At the learned potential, on a structure that it relaxed and DFT didn't level, the (100) surface of NiGeSb (P21/c, no. 14) shows a H adsorption energy from a machine-learned potential (structure relaxed with the same potential) of -0.04 eV, a ΔE_ads of CO (ML potential for both geometry optimisation and energy) of -0.95 eV and a hydrogen adsorption energy minus CO adsorption energy, relaxed and evaluated with a machine-learning interatomic potential of 0.91 eV.
According to learned potential, on a structure that it relaxed and DFT didn't, the (010) surface of Co2NiGa3 (P21/m, no. 11) has a H adsorption energy from a machine-learned potential (structure relaxed with the same potential) of -0.31 eV, a ΔE_ads of CH3 (ML potential for both geometry optimisation and energy) of 0.86 eV and a hydrogen adsorption energy minus CH3 adsorption energy, relaxed and evaluated with a machine-learning interatomic potential of -1.16 eV.
At the learned potential, on a structure that it relaxed and DFT didn't level, the (20-1) surface of Tb2RuGe2 (C2/m, no. 12) shows a H adsorption energy from a machine-learned potential (structure relaxed with the same potential) of -0.49 eV, a ΔE_ads of CH3 (ML potential for both geometry optimisation and energy) of 0.31 eV and a hydrogen adsorption energy minus CH3 adsorption energy, relaxed and evaluated with a machine-learning interatomic potential of -0.80 eV.
According to PET-MAD, on a structure that it relaxed and DFT didn't, the (001) surface of NaSrMgAg (P4/nmm, no. 129) has a H adsorption energy from a machine-learned potential (structure relaxed with the same potential) of -0.33 eV, a N adsorption energy from a machine-learned potential (structure relaxed with the same potential) of -0.20 eV and a MLIP adsorption energy difference (H minus N) at MLIP-optimized geometries of -0.13 eV.
At the learned potential, on a structure that it relaxed and DFT didn't level, the (110) surface of monoclinic NiCo2Se4 (C2/m, no. 12) shows a H adsorption energy from a machine-learned potential (structure relaxed with the same potential) of 0.17 eV.
At the learned potential, on a structure that it relaxed and DFT didn't level, the (11-21) surface of Mg6TlIn2 (P-62m) shows a H adsorption energy from a machine-learned potential (structure relaxed with the same potential) of -0.27 eV, a ΔE_ads of CH3 (ML potential for both geometry optimisation and energy) of 0.52 eV and a hydrogen adsorption energy minus CH3 adsorption energy, relaxed and evaluated with a machine-learning interatomic potential of -0.79 eV.